Calculated properties

triclinic LiPuO2(AsO4) (space group #2); r²SCAN; magnetisation: 0.18 T
orthorhombic barium metaniobate (space group #20); r²SCAN; electrons per atom (filled shells, Ba 5p): 5.9; band centre from the valence band top (filled shells, Ba 5p): -10.30 eV; electrons per atom (filled shells, Nb 4d): 2.5; band centre from the valence band top (filled shells, Nb 4d): -3.39 eV; electrons per atom (filled shells, O 2p): 4.9; band centre from the valence band top (filled shells, O 2p): -1.97 eV
tetragonal SnGe2O4 (space group #135), at 600 K; r²SCAN; lattice thermal conductivity within one 100 nm grain (a): 2.5 W/(m K); lattice thermal conductivity within one 100 nm grain (b): 2.5 W/(m K); lattice thermal conductivity within one 100 nm grain (c): 4.0 W/(m K)
trigonal Na2ThF6 (space group #150); r²SCAN; vibrational free energy (50 K): 43 meV/atom; vibrational free energy (100 K): 40 meV/atom; vibrational free energy (200 K): 25 meV/atom; vibrational free energy (298 K): 1 meV/atom; vibrational free energy (600 K): -114 meV/atom; vibrational free energy (1000 K): -324 meV/atom
trigonal WRuN2 (space group #156); PET-MAD-S 1.6 (machine-learned potential) (remark: doubtful: it relaxed to a cell whose proportions differ from the given one's by over 8%); elastic constant C44: 54.15 GPa; Poisson's ratio (Hill average): 0.406; longitudinal speed of sound in a polycrystal: 5.553 km/s; transverse speed of sound in a polycrystal: 2.206 km/s; elastic Debye temperature: 326.9 K
Ba2BiAlSe5 (space group Cmc21); r²SCAN and r²SCAN+rVV10; electronic permittivity: 6.76; ionic permittivity: 12.8; refractive index: 2.60; birefringence: 0.253; reflectance below the gap: 0.198; electronic polarisability: 41.9 Å³ per formula unit
tetragonal V3Te2 (space group #139); r²SCAN+rVV10; vibrational free energy (50 K): 29 meV/atom; vibrational free energy (100 K): 25 meV/atom; vibrational free energy (200 K): 5 meV/atom; vibrational free energy (298 K): -26 meV/atom; vibrational free energy (600 K): -164 meV/atom; vibrational free energy (1000 K): -407 meV/atom
triclinic C10H7F2MnO2 (space group #2); HSE06; calculated least direct gap: 4.72 eV; calculated band gap with spin-orbit coupling: 4.68 eV
monoclinic ordered RuAs0.5P1.5 (space group #6); r²SCAN; largest Pockels coefficient: 1.22 pm/V; largest n3r: 98.0 pm/V; largest n3r over the permittivity along the field: 3.47 pm/V
YAg2ScO4 (space group P-3m1), electrons; r²SCAN with spin–orbit coupling; Seebeck coefficient at 600 K (doping 1e+18 per cm³): -542 μV/K; Seebeck coefficient at 600 K (doping 1e+19 per cm³): -345 μV/K; Seebeck coefficient at 600 K (doping 1e+20 per cm³): -161 μV/K
InAs(110) (F-43m) covered by Pd2Si(11-21) (P-62m); r²SCAN+rVV10; shortest distance across: 2.34 Å; interface dipole: 0.535 eV
Rb2SnH5F (space group I4mm), +1.5% uniaxial strain along [100]; PET-OMat-S (machine-learned potential); volume: 18.6 Å³ per atom
orthorhombic CuPS (space group #62); r²SCAN; plasma frequency: 0.48 eV; rms Fermi velocity: 2.24 ×10⁵ m/s; resistivity times mean free path: 517 ×10⁻¹⁶ Ω m²; lowest plasma frequency: 0.29 eV; highest plasma frequency: 0.73 eV; resistivity times mean free path along best axis: 249 ×10⁻¹⁶ Ω m²
cubic Ta6AlGe (space group #200); r²SCAN; states at the Fermi level: 1.33 per eV per atom
Mg2RhIn5 (space group Cmcm); r²SCAN; field gradient Vzz (Mg): 1.53 ×10²¹ V/m²; field gradient's asymmetry (Mg): 0.51; quadrupole coupling size (Mg): 7.36 MHz; highest NQR line (Mg): 2.11 MHz; field gradient Vzz (Rh): -3.71 ×10²¹ V/m²; field gradient's asymmetry (Rh): 0.52
GaAs(100) (F-43m) covered by Sb2AsS2(20-1) (C2/m), coincidence cell 2; r²SCAN+rVV10; work of separation: 0.626 J/m²; shortest distance across: 2.40 Å; interface dipole: -0.365 eV